DFT results

Within r²SCAN, PdNi₆Ca₃B₂ (#166) is found to have a maximum phonon energy of 78 meV.

PdNi₃Ti₃As₄ (#6) was studied in r²SCAN, where its E_f equals -0.8 eV atom⁻¹.